With DFT (r2SCAN), we obtain for Sr2CuF8 (space group C2/m) (remark: has imaginary modes) a largest imaginary phonon frequency of -129 1/cm.
With r2SCAN+rVV10, we obtain for Ge1 O1 (space group Pbcm) (remark: has imaginary modes) a largest imaginary phonon frequency of -260 1/cm, a maximum phonon frequency of 672 1/cm and an ω_LO,max at Γ of 671 1/cm.
With DFT (r2SCAN), we obtain for SrZn2F6 (space group C2/m) (remark: has imaginary modes) a largest imaginary phonon frequency of -26 1/cm, a maximum phonon frequency of 486 1/cm and an ω_LO,max at Γ of 486 1/cm.
Calculations on Ba5HfN4F2 (space group Amm2) with DFT (r2SCAN) (remark: has imaginary modes) yield a largest imaginary phonon frequency of -35 1/cm, a maximum phonon frequency of 669 1/cm and an ω_LO,max at Γ of 655 1/cm.
Calculations on Be1 F4 Pb1 (space group Pnma) with r2SCAN+rVV10 (remark: has imaginary modes) yield a largest imaginary phonon frequency of -51 1/cm, a maximum phonon frequency of 965 1/cm and an ω_LO,max at Γ of 965 1/cm.
Calculations on Sr2HfO4 (space group I41/acd) with DFT (r2SCAN) (remark: has imaginary modes) yield a largest imaginary phonon frequency of -74 1/cm and a maximum phonon frequency of 831 1/cm.
With r2SCAN+rVV10, we obtain for Bi3SiS6 (space group Cmc21) (remark: has imaginary modes) a largest imaginary phonon frequency of -13 1/cm and a maximum phonon frequency of 522 1/cm.
With DFT (r2SCAN), we obtain for Al3 C4 Hf2 (space group P6_3/mmc) (remark: has imaginary modes) a largest imaginary phonon frequency of -53 1/cm and a maximum phonon frequency of 864 1/cm.